{"compound": "Li₂CuPuCl₈", "space_group": "P1̄, #2", "method": "r²SCAN+U+rVV10", "quadrupole coupling size (Cu) [MHz]": 80.4, "highest NQR line (Cu) [MHz]": 40.2}
{"compound": "CaLaFeWO6", "space_group": "P1", "method": "r²SCAN+U", "shear modulus [GPa]": 56.4, "Young's modulus [GPa]": 151, "Poisson ratio": 0.33, "density [g/cm³]": 6.84, "hydrostatic bulk modulus [GPa]": 150, "universal anisotropy index": 0.24}
{"compound": "Ca2ZnNAs", "space_group": "P21/m", "method": "PBEsol+D3(BJ)", "mean electron effective mass [electron masses]": 0.69}
{"compound": "C14H2F10N2O2", "space_group": "P21/c", "method": "r²SCAN+rVV10", "mean Bader basin volume (C) [Å³]": 7.6, "mean Bader basin volume (H) [Å³]": 2.3, "mean Bader basin volume (O) [Å³]": 16.1, "mean Bader basin volume (N) [Å³]": 13.2, "mean Bader basin volume (F) [Å³]": 14.8}
{"compound": "GeSiON₂", "space_group": "P2₁, #4", "method": "HSE", "electronic permittivity": 3.38, "refractive index": 1.84, "birefringence": 0.105, "reflectance below the gap": 0.087, "electronic polarisability [Å³ per formula unit]": 6.76}
{"compound": "film of AlGaAs₂(112) (P4̄m2) [zincblende (110)] on Lu₂O₃(110) (Ia3̄)", "method": "r²SCAN+rVV10", "work of separation [J/m²]": 0.86, "shortest distance across [Å]": 1.77, "interface dipole [eV]": 1.26}
{"compound": "Rb₂MnSe₂", "space_group": "Ibam, #72", "method": "r²SCAN+rVV10 and HSE06", "electronic permittivity": 3.79, "ionic permittivity": 3.00, "refractive index": 1.95, "birefringence": 0.155, "reflectance below the gap": 0.103, "electronic polarisability [Å³ per formula unit]": 18.5}
{"compound": "zinc-blende CdTe", "system": "P–As complex (P_{Te}–As_{Te})", "method": "HSE", "remark": "the host may rearrange around As_Te(+1); the host may rearrange around P_Te(+1)", "binding energy (positive if they attract) (As_Te(+1) + P_Te(+1) → As_Te–P_Te(+2)) [eV]": 0.88}